Simulation summary

[r2SCAN+rVV10] CsCrSbAs in I4/mmm: unit-cell volume = 509.0 Å³, number of atoms in the cell = 16, volume per atom = 31.81 Å³
[AM05] LaTiN2 in R-3m: unit-cell volume (hexagonal axes, Z = 3) = 151.4 Å³
[r²SCAN] Sn2ZnTe3 in P-3m1: unit-cell volume (6 atoms) = 175.0 Å³
[r2SCAN+rVV10] C8H7BrO in Cc: unit-cell volume = 715.4 Å³, number of formula units Z = 4
[PET-MAD-S 1.6 (machine-learned potential)] CaGe3Se2S2 in P4/mmm: unit-cell volume (8 atoms) = 179.5 Å³
[Buckingham (force field)] rutile TiO2 in P42/mnm: unit-cell volume = 60.73 Å³, number of atoms in the cell = 6
[LDA] corundum-type In2O3 in R-3c: unit-cell volume (hexagonal axes, Z = 6) = 377.9 Å³, volume per atom = 12.60 Å³
[r²SCAN] LaCu2Si in R-3m: unit-cell volume (hexagonal axes, Z = 3) = 222.3 Å³
[HSE] Al4SiO8 in C2/m: unit-cell volume = 246.5 Å³, number of formula units Z = 2, volume per atom = 9.480 Å³
[EAM (force field)] Co2PtNi9 in P4/mmm: unit-cell volume (Z = 1) = 133.2 Å³, volume per atom = 11.10 Å³
[SevenNet-0 (machine-learned potential)] NiAsS in Pca21: unit-cell volume = 182.3 Å³, number of formula units Z = 4
[r2SCAN+rVV10] NaTe6 in C2/c: unit-cell volume = 930.4 Å³, number of formula units Z = 4, volume per atom = 33.23 Å³